Simulation summary

## hexagonal Ni₃Pd₃Si₂P (P6̄2m)
r2SCAN results
unit cell volume (9 atoms): 111.2 Å³

## monoclinic ordered Cd₀.₇₅Hg₀.₂₅S (Cm)
PBEsol results
unit cell volume (16 atoms): 399.9 Å³

## tetragonal AgZn₂InS₄ (I4̄2m)
PBEsol results
unit cell volume: 342.4 Å³
number of formula units Z: 2

## orthorhombic BaCu₂O₄ (Cmmm)
r2SCAN+U results
unit cell volume (42 atoms): 667.8 Å³
volume per atom: 15.90 Å³